Computed values

Calculations on LaCo2PaO6 (space group R-3) with r²SCAN+U yield an energy above the convex hull of 156 meV per atom, a mass density of 6.51 g/cc and a ΔE_f with SOC of -2.800 eV atom⁻¹.